Computed values

When C<sub>9</sub>H<sub>15</sub>NO<sub>7</sub> (P2<sub>1</sub>) is calculated with r²SCAN+rVV10, the electron effective mass m* is 3.00 mₑ.

When Nb<sub>3</sub>AsTe<sub>3</sub> (P6<sub>3</sub>/m) is calculated with DFT (r2SCAN), the reflectance at 450 nm is 35 %, the reflectance at 550 nm is 40 %, the reflectance at 633 nm is 38 % and the reflectance at 650 nm is 38 %.

We ran r²SCAN+rVV10 on the europium lutetium copper telluride EuLuCuTe<sub>3</sub> (Cmcm) and found that its formation energy relative to the convex hull is 0.0 meV/atom, its energy of cohesion is 4.44 eV/atom, its mass density is 7.67 g/cm^3 and its ΔE<sub>f</sub> with SOC is -1.322 eV/atom.

When the lanthanum rhodium palladium silicide La<sub>2</sub>Rh<sub>3</sub>PdSi<sub>4</sub> (P-4m2) is calculated with DFT (r2SCAN), the unscreened free-carrier plasma energy ħω_p is 3.96 eV, the unscreened plasma energy (minimum over polarisation directions) is 2.38 eV, the lowest-energy plasmon is 15.77 eV, the plasmonic quality factor −ε<sub>1</sub>/ε<sub>2</sub> at 633 nm is 0.26, the α<sub>s</sub> (opaque sample) is 41 % and the visible transmittance T<sub>vis</sub> at a film thickness of 10 nm is 39 %.

When NaAgCl3 (R-3c) is calculated with DFT (r2SCAN), the average interband ε₂ between 800 and 2500 nm is 4.0.

We ran DFT (r2SCAN) on non-crystalline 33.6Al<sub>2</sub>O<sub>3</sub>·30.3B<sub>2</sub>O<sub>3</sub>·36.1MgO (remark: a learned potential made the glass) and found that its dielectric constant κ (static) is 6.748.

We ran DFT (r2SCAN) on a (100)-oriented A15 Cr<sub>3</sub>Ge surface (outermost layer half a layer of Cr, subsurface Cr<sub>2</sub>Ge) and found that its outward displacement of the outermost Cr atoms relative to the slab centre is 0.16 Å.

When a (111)-oriented half-Heusler TmNiBi surface (outermost layer Bi, subsurface Ni, from the bulk band edges) is calculated with DFT (r2SCAN) (remark: 4f levels left out), the surface ionization potential (IP) is 4.66 eV.

When AgCuAl2Te4 (I-42m) (temperature: 300, mass of: Te, mass: 79.0) is calculated with Boltzmann equation in r²SCAN, with Te's mass set to 79, the orientation-averaged phonon thermal conductivity at 300 K from the Boltzmann transport equation using r²SCAN and a modified mass for one element is 3.65 W/m-K, the largest eigenvalue of κ<sub>lat</sub> (r2SCAN, phonon BTE, T = 300 K, one element's mass altered) is 4.05 W/m-K, the lattice thermal conductivity along the least conductive direction at 300 K (BTE, r2SCAN, one element's atomic mass modified) is 2.87 W/m-K, the ratio of maximum to minimum directional lattice thermal conductivity at 300 K from the Boltzmann transport equation with r2SCAN and an altered atomic mass for one element is 1.41, the orientationally averaged lattice thermal conductivity κ<sub>l</sub> at 300 K with monoisotopic elements and mass substitution on one species (Peierls–Boltzmann equation, r2SCAN) is 3.68 W/m-K and the mean phonon Γ/ω at 300 K (r2SCAN BTE, atomic mass of one species altered) is 1.80 %.

We ran DFT (r2SCAN) on the La-Mn-Ni compound LaMnNi<sub>4</sub> (P-6m2) and found that its magnetic polarization J is 0.66 T and its electron spin polarisation at ε<sub>F</sub> is -56 %.

When the (110) surface of MgScRhO4 (Imma) (ending in half a plane of Mg over 2 O, from the bulk band edges) is calculated with DFT (r2SCAN), the surface EA is 2.96 eV.

We ran DFT (r2SCAN) on the vanadium molybdenum boride V<sub>3</sub>Mo<sub>2</sub>B<sub>6</sub> (Cmmm) and found that its principal EFG component V<sub>zz</sub> at the Mo site is 2.55 ×10²¹ V/m², its EFG asymmetry parameter η at the Mo site is 0.12, its Mo quadrupolar coupling magnitude is 1.36 MHz and its highest NQR transition frequency for Mo is 0.406 MHz.